{"compound": "intermetallic Ta4VW", "space_group": "Pmmm, orthorhombic", "system": "SL with (m, n) = (2, 2)", "method": "MS-B86bl", "remark": "doubtful: it includes the strain energy of another functional's geometry", "ΔHf [eV/atom]": 0.0}
{"compound": "BBePS", "space_group": "Pmm2, orthorhombic", "method": "HSE06", "ΔHf [eV/atom]": -0.5}
{"compound": "Sr2CaPd3Sb4 (strontium calcium palladium antimonide)", "space_group": "P-4m2, tetragonal", "method": "r²SCAN+rVV10", "ΔHf [eV/atom]": -0.9}
{"compound": "Sc3MgAg2", "space_group": "P4/mmm", "method": "PBEsol", "ΔHf [eV/atom]": -0.2}